Task: estimate the r2SCAN result for orthorhombic GeB₃ (Imma, #74).
Answer: 50 K vibrational entropy 1.6 J/(mol K), 100 K vibrational entropy 8.8 J/(mol K), 200 K vibrational entropy 27.2 J/(mol K), 298 K vibrational entropy 45.6 J/(mol K), 600 K vibrational entropy 94.8 J/(mol K) and 1000 K vibrational entropy 140.4 J/(mol K)

Task: estimate the r2SCAN result for tetragonal YZr₄Rh₅ (P4/mmm, #123).
Answer: ΔE_hull 45 meV atom⁻¹, cohesive energy (E_coh) 6.23 eV atom⁻¹, total DOS at the Fermi energy 0.72 per eV per atom, Sommerfeld parameter γ from the bare DOS at EF 16.9 mJ/(mol K²) and mass per unit volume 8.82 g/cm^3

Task: estimate the r2SCAN result for Ca3Au4Zn4 (Immm).
Answer: ΔE_hull 0.0 meV atom⁻¹, cohesive energy (E_coh) 2.97 eV atom⁻¹, total DOS at the Fermi energy 0.41 per eV per atom, Sommerfeld parameter γ from the bare DOS at EF 10.8 mJ/(mol K²), mass per unit volume 8.66 g/cm^3 and E_form (SOC) -0.634 eV atom⁻¹

Q: What does PBEsol+DMFT give for hexagonal titanium nitride (TiN) (P-62m, #189)?
A: The Sommerfeld parameter γ is 5.578 mJ/(mol K²).
Experiment gives TiN (Fm-3m) a Sommerfeld coefficient of 2.5 mJ/(mol K²) (low-temperature specific heat).

Task: estimate the PET-OMat, harmonic, on a structure that the potential relaxed and DFT didn't result for TaNb2Se5 (P21/m).
Answer: ω_upper/ω_lower of the lowest phonon gap (MLIP, 1 if none) 1, zero-point vibrational energy (ZPVE) from a machine-learning interatomic potential 31.8 meV atom⁻¹ and vibrational entropy at 298 K from a machine-learning potential 262.4 J/(mol K)

Q: What does r2SCAN give for tetragonal ordered Ba₀.₂₅Ca₀.₇₅Au (P4/mmm, #123)?
A: The ΔE_hull is 72 meV atom⁻¹, the cohesive energy (E_coh) is 3.51 eV atom⁻¹, the total DOS at the Fermi energy is 0.65 per eV per atom, the Sommerfeld parameter γ from the bare DOS at EF is 3.06 mJ/(mol K²), the mass per unit volume is 8.45 g/cm^3 and the E_form (SOC) is -0.758 eV atom⁻¹.

Task: estimate the r2SCAN result for monoclinic Cu₃AuZn₂ (C2/c, #15).
Answer: ΔE_hull 87 meV atom⁻¹, cohesive energy (E_coh) 3.05 eV atom⁻¹, total DOS at the Fermi energy 0.33 per eV per atom, Sommerfeld parameter γ from the bare DOS at EF 4.62 mJ/(mol K²), mass per unit volume 10.69 g/cm^3 and E_form (SOC) -0.047 eV atom⁻¹

Q: What does r2SCAN give for monoclinic Nb₂IrSi₂ (C2/m, #12)?
A: The ΔE_hull is 88 meV atom⁻¹, the cohesive energy (E_coh) is 6.60 eV atom⁻¹, the total DOS at the Fermi energy is 0.36 per eV per atom, the Sommerfeld parameter γ from the bare DOS at EF is 4.30 mJ/(mol K²), the mass per unit volume is 9.45 g/cm^3 and the E_form (SOC) is -0.726 eV atom⁻¹.

Q: What does r2SCAN+rVV10 give for amorphous Si₂₅.₇Sr₆.₉La₃.₆O₆₃.₈ (remark: a learned potential made the glass)?
A: The vibrational entropy S_vib at room temperature is 2.07 k_B per atom and the ZPE is 91.3 meV atom⁻¹.

Q: What does r2SCAN give for orthorhombic MnCoSi?
A: The ΔE_hull is 0.0 meV atom⁻¹, the cohesive energy (E_coh) is 4.67 eV atom⁻¹, the total DOS at the Fermi energy is 0.22 per eV per atom, the Sommerfeld parameter γ from the bare DOS at EF is 1.53 mJ/(mol K²) and the mass per unit volume is 6.55 g/cm^3.

Q: What does PBEsol+DMFT give for a (110)-oriented surface of Heusler TiCo₂Si (8.0 Å film)?
A: The Sommerfeld parameter γ is 15.484 mJ/(mol K²).

Task: estimate the r2SCAN result for monoclinic VAuGa (P2₁/m, #11).
Answer: ΔE_hull 3 meV atom⁻¹, cohesive energy (E_coh) 3.88 eV atom⁻¹, total DOS at the Fermi energy 0.38 per eV per atom, Sommerfeld parameter γ from the bare DOS at EF 2.70 mJ/(mol K²), mass per unit volume 11.25 g/cm^3 and E_form (SOC) -0.246 eV atom⁻¹